Crystal	Space group	Method	Result
C<sub>16</sub>H<sub>9</sub>N<sub>3</sub>O<sub>2</sub>	Cc	r2SCAN+rVV10	ΔE<sub>hull</sub> 298 meV atom⁻¹; E<sub>coh</sub> per atom 5.50 eV atom⁻¹; D<sub>calc</sub> 1.55 g/cc
K3LiZn2H8	P-3m1	DFT (r2SCAN)	ΔE<sub>hull</sub> 4 meV atom⁻¹; E<sub>coh</sub> per atom 2.15 eV atom⁻¹; D<sub>calc</sub> 2.18 g/cc
Tl3Bi3UTe8	#166	r2SCAN+rVV10	ΔE<sub>hull</sub> 37 meV atom⁻¹; E<sub>coh</sub> per atom 3.16 eV atom⁻¹; D<sub>calc</sub> 7.57 g/cc
Co<sub>2</sub>ScSnO<sub>6</sub>	R3	r2SCAN+U	ΔE<sub>hull</sub> 65 meV atom⁻¹; D<sub>calc</sub> 5.85 g/cc; heat of formation with spin-orbit effects included -2.091 eV atom⁻¹
Fr2NaVF6	C2/m	r2SCAN+U	ΔE<sub>hull</sub> 0.0 meV atom⁻¹; D<sub>calc</sub> 5.86 g/cc; heat of formation with spin-orbit effects included -3.141 eV atom⁻¹
CaCr<sub>2</sub>F<sub>10</sub>	C2	r2SCAN+U	ΔE<sub>hull</sub> 12 meV atom⁻¹; D<sub>calc</sub> 2.89 g/cc
Ba2LaGaS5	#2	r2SCAN+rVV10	ΔE<sub>hull</sub> 12 meV atom⁻¹; E<sub>coh</sub> per atom 5.10 eV atom⁻¹; D<sub>calc</sub> 4.33 g/cc
C<sub>4</sub>H<sub>9</sub>ClO<sub>2</sub>S	P2<sub>1</sub>/c	r2SCAN+rVV10	ΔE<sub>hull</sub> 104 meV atom⁻¹; E<sub>coh</sub> per atom 4.09 eV atom⁻¹; D<sub>calc</sub> 1.54 g/cc
C<sub>18</sub>H<sub>16</sub>Br<sub>2</sub>N<sub>4</sub>	P2<sub>1</sub>/c	r2SCAN+rVV10	ΔE<sub>hull</sub> 326 meV atom⁻¹; E<sub>coh</sub> per atom 4.90 eV atom⁻¹; D<sub>calc</sub> 1.81 g/cc
Fr<sub>4</sub>AuCl<sub>3</sub>	Cmmm	r2SCAN+rVV10	ΔE<sub>hull</sub> 66 meV atom⁻¹; D<sub>calc</sub> 5.53 g/cc; heat of formation with spin-orbit effects included -1.692 eV atom⁻¹
Ca<sub>6</sub>Sn<sub>2</sub>NF	Fm-3m	DFT (r2SCAN)	ΔE<sub>hull</sub> 0.0 meV atom⁻¹; E<sub>coh</sub> per atom 3.91 eV atom⁻¹; D<sub>calc</sub> 3.63 g/cc; heat of formation with spin-orbit effects included -1.442 eV atom⁻¹
Tl3AcSb2Te6	C2/m	r2SCAN+rVV10	ΔE<sub>hull</sub> 34 meV atom⁻¹; E<sub>coh</sub> per atom 3.21 eV atom⁻¹; D<sub>calc</sub> 7.20 g/cc; heat of formation with spin-orbit effects included -0.547 eV atom⁻¹
TlCuSc<sub>2</sub>S<sub>4</sub>	Cmcm	DFT (r2SCAN)	ΔE<sub>hull</sub> 24 meV atom⁻¹; E<sub>coh</sub> per atom 4.75 eV atom⁻¹; D<sub>calc</sub> 4.92 g/cc; heat of formation with spin-orbit effects included -1.501 eV atom⁻¹
PbAcO<sub>2</sub>F	P2<sub>1</sub>/m	DFT (r2SCAN)	ΔE<sub>hull</sub> 72 meV atom⁻¹; E<sub>coh</sub> per atom 5.49 eV atom⁻¹; D<sub>calc</sub> 7.48 g/cc; heat of formation with spin-orbit effects included -2.855 eV atom⁻¹
Ti<sub>2</sub>Pt<sub>2</sub>AlSb	I-42d	DFT (r2SCAN)	ΔE<sub>hull</sub> 0.0 meV atom⁻¹; E<sub>coh</sub> per atom 5.48 eV atom⁻¹; D<sub>calc</sub> 9.33 g/cc; heat of formation with spin-orbit effects included -0.998 eV atom⁻¹
Sc2RhPuO8	Cmmm	r2SCAN+U	ΔE<sub>hull</sub> 123 meV atom⁻¹; D<sub>calc</sub> 6.41 g/cc